| Formula | Space group | Functional | Result |
|---|---|---|---|
| CoY₄Se₃ | P2/c, monoclinic | DFT (r2SCAN) | gap slope with pressure -35.9 meV/GPa; theoretical gap slope with log volume 2.47 eV; theoretical least direct gap slope with log volume 2.09 eV; log moment slope with log volume 1.53; hydrostatic bulk modulus 68.7 GPa |
| Sr3AlP3 | Cmce | r2SCAN+rVV10 | gap slope with pressure -20.4 meV/GPa; theoretical gap slope with log volume 1.09 eV; theoretical least direct gap slope with log volume 1.09 eV; hydrostatic bulk modulus 53.3 GPa |
| Bi₂Pb₂Se₅ | P3̄m1, trigonal | r2SCAN+rVV10 | gap slope with pressure -126 meV/GPa; theoretical gap slope with log volume 4.77 eV; theoretical least direct gap slope with log volume 4.77 eV; hydrostatic bulk modulus 37.8 GPa |
| Ac₂SiBr₂ | P3̄m1, trigonal | r2SCAN+rVV10 | gap slope with pressure -46.4 meV/GPa; theoretical gap slope with log volume 0.99 eV; theoretical least direct gap slope with log volume 0.91 eV; hydrostatic bulk modulus 21.3 GPa |
| C₂₄H₂₀N₂O₆ | P1̄, triclinic | r2SCAN+rVV10 | gap slope with pressure -33.4 meV/GPa; theoretical gap slope with log volume 0.42 eV; theoretical least direct gap slope with log volume 0.42 eV; hydrostatic bulk modulus 12.5 GPa |
| Zr2Pd2GaBi | I-42d | DFT (r2SCAN) | gap slope with pressure 6.5 meV/GPa; theoretical gap slope with log volume -0.79 eV; theoretical least direct gap slope with log volume -0.79 eV; hydrostatic bulk modulus 122 GPa |
| RhCu₃O₆ | R3, rhombohedral | DFT (r2SCAN) | gap slope with pressure 4.4 meV/GPa; theoretical gap slope with log volume -0.92 eV; theoretical least direct gap slope with log volume -0.59 eV; log moment slope with log volume 0.07; hydrostatic bulk modulus 209 GPa |
| Rb₂Cu(H₂P₂O₇)₂·2H₂O | P1̄, triclinic | DFT (r2SCAN) | gap slope with pressure -258 meV/GPa; theoretical gap slope with log volume 4.39 eV; theoretical least direct gap slope with log volume 4.35 eV; hydrostatic bulk modulus 17.0 GPa |
| V₂TaAg₂S₆ | P1̄, triclinic | DFT (r2SCAN) | gap slope with pressure -27.3 meV/GPa; theoretical gap slope with log volume 1.38 eV; theoretical least direct gap slope with log volume 0.51 eV; log moment slope with log volume 0.36; hydrostatic bulk modulus 50.6 GPa |
| HgAg₄Si₂S₇ | Cc, monoclinic | DFT (r2SCAN) | gap slope with pressure 38.0 meV/GPa; theoretical gap slope with log volume -1.99 eV; theoretical least direct gap slope with log volume -2.13 eV; hydrostatic bulk modulus 52.2 GPa |
| C₁₄H₁₃N₃OS | P1̄, triclinic | r2SCAN+rVV10 | gap slope with pressure -82.2 meV/GPa; theoretical gap slope with log volume 0.94 eV; theoretical least direct gap slope with log volume 0.55 eV; hydrostatic bulk modulus 11.4 GPa |
| CaCr2F10 | C2 | r2SCAN+U | gap slope with pressure -6.3 meV/GPa; theoretical gap slope with log volume 0.18 eV; theoretical least direct gap slope with log volume 0.18 eV; log moment slope with log volume 0.06; hydrostatic bulk modulus 28.3 GPa |
| Mg₃V₄P₆O₂₄ | P1̄, triclinic | r2SCAN+U | gap slope with pressure 1.2 meV/GPa; theoretical gap slope with log volume -0.16 eV; theoretical least direct gap slope with log volume -0.14 eV; log moment slope with log volume 0.12; hydrostatic bulk modulus 129 GPa |
| C₅H₆N₂O₅ | P1̄, triclinic | r2SCAN+rVV10 | gap slope with pressure -128 meV/GPa; theoretical gap slope with log volume 1.94 eV; theoretical least direct gap slope with log volume 1.14 eV; hydrostatic bulk modulus 15.2 GPa |
| PtMnCl₆ | C2, monoclinic | r2SCAN+U+rVV10 | gap slope with pressure -150 meV/GPa; theoretical gap slope with log volume 2.68 eV; theoretical least direct gap slope with log volume 1.47 eV; log moment slope with log volume 0.00; hydrostatic bulk modulus 17.8 GPa |
| Sn₃Mg₂O₈ | C2/m, monoclinic | DFT (r2SCAN) | gap slope with pressure 38.1 meV/GPa; theoretical gap slope with log volume -4.69 eV; theoretical least direct gap slope with log volume -4.45 eV; hydrostatic bulk modulus 123 GPa |
| C8H6Cl3NO | Pc | r2SCAN+rVV10 | gap slope with pressure -167 meV/GPa; theoretical gap slope with log volume 2.29 eV; theoretical least direct gap slope with log volume 0.77 eV; hydrostatic bulk modulus 13.7 GPa |
| Tl₁₈Na₁₅K₆H | Pm3̄, cubic | DFT (r2SCAN) | gap slope with pressure -16.6 meV/GPa; theoretical gap slope with log volume 0.30 eV; theoretical least direct gap slope with log volume -0.32 eV; hydrostatic bulk modulus 17.9 GPa |
| Cu₂K₃HP₄O₁₄ | P1̄, triclinic | DFT (r2SCAN) | gap slope with pressure -26.2 meV/GPa; theoretical gap slope with log volume 0.97 eV; theoretical least direct gap slope with log volume 0.98 eV; log moment slope with log volume 0.01; hydrostatic bulk modulus 36.9 GPa |
| VFrBr₃ | P6₃/mmc, hexagonal | r2SCAN+U+rVV10 | gap slope with pressure -25.4 meV/GPa; theoretical gap slope with log volume 0.49 eV; theoretical least direct gap slope with log volume 0.49 eV; log moment slope with log volume 0.07; hydrostatic bulk modulus 19.2 GPa |